[DFT-r2SCAN] monoclinic indium hafnium fluoride (In3HfF9) in Cc, #9: energy above hull = 68 meV/atom, cohesive energy = 4.60 eV/atom, density = 4.67 g/cm³, formation energy with spin-orbit coupling = -2.940 eV/atom
[DFT-r2SCAN] tetragonal Ca-Ag-Au compound Ca5AgAu4 in P4/mmm, #123: calculated band gap = 0.0 eV
[r2SCAN+rVV10] SrO-ended SrTiO3(001)/Cu(111) interface (remark: this method failed a lab check: a work of adhesion's change between two substrates): work of separation = 0.890 J/m², work of adhesion (at most twice the metal's surface energy) = 0.890 J/m², contact angle = 121 degrees
[MS-B86bl] Sn3Cu2AgS8 in R-3m (remark: doubtful: it includes the strain energy of another functional's geometry): formation energy = -0.2 eV per atom